TaAlB₄ (Pmmm, orthorhombic) was studied in MACE-MPA-0 (machine-learned potential), where its unit cell volume (6 atoms) equals 53.16 Å³. Within HSE06, Ba2CoKN (P4/mmm) is found to have a unit cell volume of 135.6 Å³, a number of formula units Z of 1 and a volume per atom of 27.13 Å³. Cu2ZnSnSe4 (I-42m) was studied in r2SCAN, where its unit cell volume equals 369.8 Å³ and its number of formula units Z equals 2. Within r2SCAN, HfIr₃Zn₂ (Cmmm, orthorhombic) is found to have a unit cell volume (24 atoms) of 354.2 Å³. MgBe2Sb2 (P-3m1) was studied in r2SCAN, where its unit cell volume (Z = 1) equals 101.6 Å³. Within PET-OMAD-S (machine-learned potential), PtAu (P4/mmm, tetragonal) is found to have a unit cell volume of 31.75 Å³ and a number of formula units Z of 1. AgCuAuBr₄ (I-4, tetragonal) was studied in r2SCAN, where its unit cell volume equals 387.6 Å³, its number of formula units Z equals 2 and its volume per atom equals 27.68 Å³. Mg₃WO₆ (Pa-3, cubic) was studied in r2SCAN, where its unit cell volume equals 947.2 Å³ and its number of atoms in the cell equals 80. InGaSSe₂ (Cc, monoclinic) was studied in r2SCAN, where its unit cell volume (Z = 4) equals 530.8 Å³ and its volume per atom equals 26.54 Å³. Within PBEsol, hexagonal perovskite Ba₅Ta₄O₁₅ is found to have a unit cell volume of 338.3 Å³ and a number of formula units Z of 1. HgMg₃S₂Te₂ (R3m, rhombohedral) was studied in vdW-DF3-opt2, where its unit cell volume (hexagonal axes, 24 atoms) equals 682.2 Å³. baryte (BaSO₄) was studied in r2SCAN, where its unit cell volume equals 348.5 Å³ and its number of formula units Z equals 4.